Ti6Fe5Rh [Cmmm] by DFT-r2SCAN → states at the Fermi level 0.44 per eV per atom
Pm-3m LaPd3(100) on P-421m BaSe3(100) by r2SCAN+rVV10 (remark: this method failed a lab check: work of separation) → work of separation 2.45 J/m²
Y3NiAl3 [P-1, triclinic], neutral Ni interstitial (Ni_i), supercell size: 28 atoms, reference: pure elements by DFT-HSE06 (remark: doubtful: it includes the strain energy of another functional's geometry) → formation energy 0.1 eV
MgTi2O2(PO4)2 [P21/c], interstitial Ti by DFT-HSE06 → transition level above valence band (+4/+3) 1.81 eV, transition level below conduction band (+4/+3) 3.26 eV, transition level above valence band (+3/+2) 2.46 eV, transition level below conduction band (+3/+2) 2.61 eV
LaPt2B(10-11) [P6222, hexagonal] by DFT-r2SCAN → surface energy 1.4 J/m²
DyHO2 [P21/m] by DFT-r2SCAN → largest spin moment on one atom 4.850 μB [observed: ordered moment = 9.4 μB (monoclinic, for Dy, 4.2 K)]
Zr6Co7Al16 [Fm-3m] by DFT-r2SCAN → mean Bader charge (Zr) 1.18 e, mean Bader charge (Co) -3.32 e, mean Bader charge (Al) 1.01 e
Ag2Te2O7 [Imma] by DFT-r2SCAN → calculated band gap with spin-orbit coupling 0.00 eV
Y2CoRhC [P4/mmm] by DFT-r2SCAN → formation energy -0.5 eV per atom
Ag2InBS4 [I-4, tetragonal], F atom occupying a S lattice site (F_S), under the most favorable growth conditions for the defect by r2SCAN with HSE06 band edges → formation energy with Fermi level in mid gap 1.60 eV
Fm-3m BaO(100) on Fm-3m NaCl(100) by r2SCAN+rVV10 → work of separation 0.571 J/m², shortest distance across 2.78 Å, interface dipole -1.36 eV
Li3PuTi2S6 [C2/m, monoclinic] by DFT-r2SCAN → electrons per atom (filled shells, Pu 6d) 2.3, electrons per atom (filled shells, Pu 5f) 5.3, band centre from the Fermi level (filled shells, Pu 5f) -1.02 eV, electrons per atom (filled shells, Ti 3d) 2.6, band centre from the Fermi level (filled shells, Ti 3d) -2.82 eV, electrons per atom (filled shells, S 3p) 4.8
Cu3Ag [C2/m, monoclinic] by DFT-r2SCAN → interband ε2 (0.5 eV) 18, interband ε2 (0.75 eV) 4.6, interband ε2 (1 eV) 2.0, interband ε2 (1.25 eV) 1.1, interband ε2 (1.5 eV) 0.67, interband ε2 (2 eV) 5.6
TaIrCuAl [F-43m, cubic] by r2SCAN shifted to the HSE06 gap → refractive index at long wavelengths 4.60, electronic permittivity 21.2, refractive index at 589 nm 5.75, onset of direct absorption at 1 per μm 1.69 eV, calculated onset above band gap 0.95 eV, onset of direct absorption at 10 per μm 1.72 eV
CuMg4O5 [C2/m], at 300 K by DFT-r2SCAN → lattice thermal conductivity (a) 15 W/(m K), lattice thermal conductivity (b) 18 W/(m K), lattice thermal conductivity (c) 19 W/(m K)
Hf5FeSn3 [P63/mcm, hexagonal] by DFT-r2SCAN → mean Bader charge (Hf) 1.13 e, mean Bader charge (Fe) -1.17 e, mean Bader charge (Sn) -1.49 e
Ba6TeSe4 [Cmcm] by r2SCAN+rVV10 → mean Bader basin volume (Ba) 31.7 Å³, mean Bader basin volume (Te) 59.3 Å³, mean Bader basin volume (Se) 43.0 Å³
La2TiPt3Ge4 [P-4m2] by DFT-r2SCAN → mean Bader charge (La) 1.62 e, mean Bader charge (Ti) 1.31 e, mean Bader charge (Pt) -1.32 e, mean Bader charge (Ge) -0.15 e
Ag2ZrS3 [P-1, triclinic] by the learned potential PET-MAD, at its own relaxed structure and not DFT's → volume in a learned potential, at its own relaxed structure 21.02 Å³ per atom, formation energy in a learned potential, at its own relaxed structures -0.941 eV per atom, energy above rivals in a learned potential, at its own relaxed structures 16 meV per atom
Ni2RhPd [Pmmm, orthorhombic] by DFT-r2SCAN → mean Bader basin volume (Ni) 10.7 Å³, mean Bader basin volume (Rh) 14.5 Å³, mean Bader basin volume (Pd) 14.9 Å³
MgCO3·5H2O [P1, triclinic] by the RPA on the volume (on r2SCAN's orbitals) → volume by the RPA 8.58 Å³ per atom
Mg2GaPN4(230) [Pmn21, orthorhombic], terminated by MgGa (out of Mg4Ga2P2N4) over N, N, Mg3GaP2N4 (out of Mg4Ga2P2N4) and N by DFT-r2SCAN → surface energy 1.6 J/m²
ScTe [P4/nmm] by r2SCAN+rVV10 → reflectance (450 nm) 28 %, reflectance (550 nm) 21 %, reflectance (633 nm) 20 %, reflectance (650 nm) 21 %
Na2InGaH4 [Amm2, orthorhombic] by DFT-PBEsol → lowest optical phonon at the zone centre (negative if imaginary) -33.77 cm⁻¹